Simulation summary

Formula, Symmetry, Case, Method, Result
Zn2TiO4, "Fd-3m, no. 227", -, DFT-r2SCAN, quadrupole asymmetry parameter for oxygen 0.00; O quadrupolar coupling magnitude 1.32 MHz; highest O NQR frequency 0.395 MHz
Ta4AuC2P, P-6m2, -, DFT-r2SCAN, quadrupole asymmetry parameter for carbon 0.00; quadrupole asymmetry parameter for phosphorus 0.00
BaAuAl2, "R-3m, no. 166", -, DFT-r2SCAN, quadrupole asymmetry parameter for barium 0.00; main component V_zz of the EFG tensor at Al 1.86 ×10²¹ V/m²; quadrupole asymmetry parameter for aluminum 0.00
TaPdPtCu, "I-4m2, no. 119", -, DFT-r2SCAN, quadrupole asymmetry parameter for copper 0.00; Cu quadrupolar coupling magnitude 3.32 MHz; highest Cu NQR frequency 1.66 MHz
HfZrAu, "I4mm, no. 107", -, DFT-r2SCAN, quadrupole asymmetry parameter for hafnium 0.00; main component V_zz of the EFG tensor at Zr 0.21 ×10²¹ V/m²; quadrupole asymmetry parameter for zirconium 0.00
Hf2Pt9Cu, "P4/mmm, no. 123", -, DFT-r2SCAN, quadrupole asymmetry parameter for hafnium 0.00; main component V_zz of the EFG tensor at Cu 0.91 ×10²¹ V/m²; quadrupole asymmetry parameter for copper 0.00
MnAl2O4 spinel, -, -, r²SCAN+U, quadrupole asymmetry parameter for oxygen 0.00; O quadrupolar coupling magnitude 0.691 MHz; highest O NQR frequency 0.207 MHz
LaRuIr2Ga4, R-3m, -, DFT-r2SCAN, quadrupole asymmetry parameter for lanthanum 0.00; main component V_zz of the EFG tensor at Ru -3.29 ×10²¹ V/m²; quadrupole asymmetry parameter for ruthenium 0.00
HfPt5Ge, "P4/mmm, no. 123", -, DFT-r2SCAN, quadrupole asymmetry parameter for hafnium 0.00; main component V_zz of the EFG tensor at Ge 2.44 ×10²¹ V/m²; quadrupole asymmetry parameter for germanium 0.00
Co3FeS4, P-43m, -, DFT-r2SCAN, quadrupole asymmetry parameter for sulfur 0.00; S quadrupolar coupling magnitude 0.141 MHz; highest S NQR frequency 0.071 MHz
trigonal GeSb4Te7, -, -, r²SCAN+rVV10, quadrupole asymmetry parameter for germanium 0.00
MnNi2Ir, "P4/mmm, no. 123", -, DFT-r2SCAN, quadrupole asymmetry parameter for manganese 0.00; main component V_zz of the EFG tensor at Ni -1.71 ×10²¹ V/m²; quadrupole asymmetry parameter for nickel 0.01
ordered Cs0.5Li0.5BBr4, "R-3, no. 148", -, r²SCAN+rVV10, quadrupole asymmetry parameter for boron 0.00; B quadrupolar coupling magnitude 0.121 MHz; highest B NQR frequency 0.061 MHz
ordered Ba0.125Sr0.125Ca0.75, "P-6m2, no. 187", -, DFT-r2SCAN, quadrupole asymmetry parameter for barium 0.00; quadrupole asymmetry parameter for strontium 0.00
Eu2Ir3Ga9, "Cmcm, no. 63", -, DFT-r2SCAN, quadrupole asymmetry parameter for europium 0.21
Bi2MgS4, "Fd-3m, no. 227", -, r²SCAN+rVV10, quadrupole asymmetry parameter for sulfur 0.00; S quadrupolar coupling magnitude 3.55 MHz; highest S NQR frequency 1.78 MHz
Sc2Ni3Si, "P63/mmc, no. 194", -, DFT-r2SCAN, quadrupole asymmetry parameter for silicon 0.00
Ni2PdPt2, "C2/m, no. 12", -, DFT-r2SCAN, quadrupole asymmetry parameter for nickel 0.99; Ni quadrupolar coupling magnitude 9.67 MHz; highest Ni NQR frequency 5.57 MHz; main component V_zz of the EFG tensor at Pd -2.09 ×10²¹ V/m²; quadrupole asymmetry parameter for palladium 0.79
Cu3MnSe4, "P-43m, no. 215", -, DFT-r2SCAN, quadrupole asymmetry parameter for selenium 0.00
HgRe2O8, "P-3, no. 147", -, r²SCAN+rVV10, quadrupole asymmetry parameter for rhenium 0.00
HfRhPtGa, I-4m2, -, DFT-r2SCAN, quadrupole asymmetry parameter for hafnium 0.00; main component V_zz of the EFG tensor at Rh -4.37 ×10²¹ V/m²; quadrupole asymmetry parameter for rhodium 0.00
Hf2MnRu, "Fm-3m, no. 225", Mössbauer hyperfine parameters of 99Ru, DFT-r2SCAN, quadrupole asymmetry parameter for ruthenium 0.00
YUPt6, "P4/mmm, no. 123", -, DFT-r2SCAN, quadrupole asymmetry parameter for yttrium 0.00
Ba3SrMg, "C2/m, no. 12", -, DFT-r2SCAN, quadrupole asymmetry parameter for strontium 0.23; quadrupole asymmetry parameter for magnesium 0.17